1. orthorhombic In4AlSb5 (indium aluminum antimonide) (#44): r2SCAN+D3(BJ) unit cell volume 668.4 Å³, number of atoms in the cell 20, volume per atom 33.42 Å³
2. Ti3AlP (Cmcm): DFT (PBEsol) unit cell volume (Z = 4) 326.7 Å³
3. orthorhombic Ba-Mg-Al-Ga compound Ba2Mg2AlGa5 (#21): r2SCAN meta-GGA conventional cell volume 475.4 Å³, number of formula units Z 2
4. melilite-type Ca2ZnGe2O7: DFT (PBEsol) cell volume 327.3 Å³, number of formula units Z 2
5. orthorhombic Sn3ZnSeTe3 (#38): DFT (PBEsol) cell volume V 467.9 Å³, number of formula units Z 2
6. monoclinic CrAuTe4 (chromium gold telluride) (#10): PET-OMat-S (machine-learned potential) (remark: not the ground state) unit cell volume 170.5 Å³, number of formula units Z 1
7. BaCu2ThS4 (C2/m): r2SCAN meta-GGA volume of the conventional unit cell 380.3 Å³, number of formula units Z 2, volume per atom 23.77 Å³
8. NbTc (Pm-3m): r2SCAN meta-GGA conventional cell volume (Z = 1) 32.02 Å³
9. GeBi2Te4 (R-3m): DFT-LDA cell volume V (hexagonal axes, Z = 3) 656.1 Å³
10. MoReS4 (Pm): rVV10 unit cell volume 222.0 Å³, number of atoms in the cell 12
11. Mo2SeS3 (P3m1): r2SCAN+D4 unit cell volume 112.6 Å³, number of atoms in the cell 6
12. rhombohedral In2PSb (#166): DFT-LDA unit cell volume (hexagonal axes, 12 atoms) 279.4 Å³
13. orthorhombic Au6InSb (gold indium antimonide) (#25): DFT (PBEsol) volume of the unit cell (Z = 1) 146.9 Å³, volume per atom 18.36 Å³
14. rhombohedral BaSrSiO3(CN2) (#161): r2SCAN meta-GGA conventional cell volume (hexagonal axes) 2798 Å³, number of formula units Z 18
15. tetragonal NaAg2EuF8 (sodium silver europium fluoride) (#97): r2SCAN meta-GGA conventional cell volume (24 atoms) 331.7 Å³
16. GaAlNSb (P3m1): DFT (PBE) cell volume (8 atoms) 144.8 Å³, volume per atom 18.10 Å³
17. tetragonal Zr-Ni compound Zr3Ni4 (#139): r2SCAN meta-GGA cell volume V 217.1 Å³, number of formula units Z 2, volume per atom 15.51 Å³
18. Sc5SbSe4 (Immm): r2SCAN meta-GGA conventional cell volume 428.0 Å³, number of formula units Z 2
19. monoclinic Nb-Ti-Mo compound Nb2TiMo (#12): DFT-LDA conventional cell volume (8 atoms) 129.8 Å³
20. orthorhombic In2Ga2AlP5 (indium gallium aluminum phosphide) (#44): DFT (PBEsol) unit cell volume 442.7 Å³, number of formula units Z 2
21. FeBe (P63/mmc): r2SCAN meta-GGA volume of the conventional unit cell 116.3 Å³, number of atoms in the cell 12
22. tetragonal Ag2TaNbO6 (silver tantalum niobium oxide) (#83): DFT (PBEsol) unit cell volume (10 atoms) 119.8 Å³
23. chalcopyrite LiAlTe2: HSEsol volume of the unit cell 467.8 Å³, number of formula units Z 4
24. BiSb3Se4Te2 (R3m): DFT-LDA volume of the conventional unit cell (hexagonal axes) 832.0 Å³, number of formula units Z 3